{"compound": "monoclinic GeSiO4", "space_group": "P21, monoclinic", "method": "PBEsol", "volume of the conventional unit cell [Å³]": 187.6, "number of formula units Z": 2}
{"compound": "hexagonal CoO", "space_group": "P63/mmc, hexagonal", "method": "PBE", "unit cell volume (Z = 2) [Å³]": 36.97}
{"compound": "Th3Ge2", "space_group": "P4/mbm", "method": "r2SCAN+SOC", "cell volume V (Z = 2) [Å³]": 266.1, "volume per atom [Å³]": 26.61}
{"compound": "orthorhombic Fr2S3", "space_group": "Cmc21, orthorhombic", "method": "PBEsol", "conventional cell volume (20 atoms) [Å³]": 695.3}
{"compound": "monoclinic Ge2BiSbSe5", "space_group": "Cm, monoclinic", "method": "SevenNet-0 (machine-learned potential)", "cell volume V [Å³]": 510.6, "number of atoms in the cell": 18, "volume per atom [Å³]": 28.37}
{"compound": "triclinic ordered SrSe0.5S2.5", "space_group": "P1, triclinic", "method": "PBEsol", "conventional cell volume (8 atoms) [Å³]": 194.8}
{"compound": "rhombohedral K2Ti(BO3)2", "space_group": "R-3m, rhombohedral", "method": "r2SCAN+rVV10", "cell volume (hexagonal axes) [Å³]": 382.8, "number of atoms in the cell": 33}
{"compound": "tetragonal CdPbAs2", "space_group": "P-4m2, tetragonal", "method": "PBEsol", "unit cell volume (4 atoms) [Å³]": 118.1, "volume per atom [Å³]": 29.51}
{"compound": "monoclinic ordered Mg0.5Zn0.5O", "space_group": "C2/m, monoclinic", "method": "PBEsol", "unit cell volume [Å³]": 152.6, "number of atoms in the cell": 16, "volume per atom [Å³]": 9.535}
{"compound": "tetragonal YSi2", "method": "r2SCAN", "cell volume V [Å³]": 230.0, "number of formula units Z": 4}
{"compound": "Ni2TaAl", "space_group": "Fm-3m", "method": "r2SCAN", "unit cell volume [Å³]": 209.1, "number of formula units Z": 4}
{"compound": "tetragonal YNbO4", "space_group": "P-4m2, tetragonal", "method": "PBEsol", "unit cell volume (6 atoms) [Å³]": 67.20}
{"compound": "I-Cu2WS4", "method": "HSEsol", "volume of the conventional unit cell [Å³]": 305.9, "number of formula units Z": 2}
{"compound": "monoclinic ordered Hf0.5Ti0.5O2", "space_group": "C2, monoclinic", "method": "PBEsol", "cell volume [Å³]": 150.7, "number of atoms in the cell": 12, "volume per atom [Å³]": 12.56}
{"compound": "CeFe6Pd9", "space_group": "R-3m", "method": "r2SCAN", "volume of the unit cell (hexagonal axes, 48 atoms) [Å³]": 709.0}
{"compound": "orthorhombic W5Ag", "space_group": "Cmmm, orthorhombic", "method": "SevenNet-l3i5 (machine-learned potential)", "unit cell volume [Å³]": 197.0, "number of atoms in the cell": 12}
{"compound": "ZrNb2C2", "space_group": "Immm", "method": "r2SCAN", "cell volume V (Z = 2) [Å³]": 141.6}
{"compound": "orthorhombic K2HfHF5", "space_group": "Amm2, orthorhombic", "method": "SevenNet-l3i5 (machine-learned potential)", "unit-cell volume (Z = 2) [Å³]": 257.3}
{"compound": "rhombohedral CdCl2", "space_group": "R-3m, rhombohedral", "method": "PET-OMAD-S+D3(BJ) (machine-learned potential)", "conventional cell volume (hexagonal axes, 9 atoms) [Å³]": 210.3}
{"compound": "orthorhombic BaMo2As2", "space_group": "Immm, orthorhombic", "method": "r2SCAN", "conventional cell volume (Z = 2) [Å³]": 221.2}
{"compound": "tetragonal Nb5Cu", "space_group": "P4/mmm, tetragonal", "method": "r2SCAN", "volume of the conventional unit cell (6 atoms) [Å³]": 101.8}
{"compound": "Rb5NaSe3", "space_group": "P-62m", "method": "PBE", "unit cell volume (9 atoms) [Å³]": 384.0}
{"compound": "O3-type NaCrS2", "space_group": "R-3m", "method": "PBEsol", "unit cell volume (hexagonal axes) [Å³]": 208.5, "number of atoms in the cell": 12}
{"compound": "monoclinic Cs2BiSbN2", "space_group": "Cm, monoclinic", "method": "HSE06", "remark": "doubtful: it relaxed to a cell whose proportions differ from the given one's by over 8%", "volume of the unit cell (12 atoms) [Å³]": 502.6}
{"compound": "monoclinic Y3O4", "space_group": "P21/c, monoclinic", "method": "r2SCAN", "unit cell volume (Z = 8) [Å³]": 912.2, "volume per atom [Å³]": 16.29}
{"compound": "LuGe2", "space_group": "Cmcm", "method": "r2SCAN", "unit cell volume (12 atoms) [Å³]": 241.0}
{"compound": "tetragonal Zn7S5Se2", "space_group": "I-4m2, tetragonal", "method": "Stillinger-Weber (force field)", "unit cell volume [Å³]": 580.6, "number of atoms in the cell": 28}
{"compound": "TiO2(B)", "method": "SevenNet-0 (machine-learned potential)", "unit cell volume (24 atoms) [Å³]": 293.3, "volume per atom [Å³]": 12.22}
{"compound": "trigonal Sn3Ge2Si", "space_group": "P3m1, trigonal", "method": "GFN1-xTB (tight binding)", "volume of the unit cell (Z = 1) [Å³]": 168.1}
{"compound": "tetragonal ordered AlAs0.25Sb0.75", "space_group": "I-42m, tetragonal", "method": "CAM-B3LYP+SOC", "cell volume V (16 atoms) [Å³]": 440.3}
{"compound": "trigonal TiSnTaTe6", "space_group": "P3m1, trigonal", "method": "rVV10", "volume of the conventional unit cell (9 atoms) [Å³]": 269.5}
{"compound": "tetragonal Au5NiBi", "space_group": "P4/mmm, tetragonal", "method": "r2SCAN", "unit cell volume (7 atoms) [Å³]": 135.5}